MgCd3Zn2S6 [P31m], (10-10) surface, 6.0 Å film; r2SCAN+D4; calculated smallest valence-to-conduction band gap at the same k-point 2.915 eV
tetragonal Sr2Ag2MgO2Se2 [I4/mmm]; MN15; calculated smallest valence-to-conduction band gap at the same k-point 3.399 eV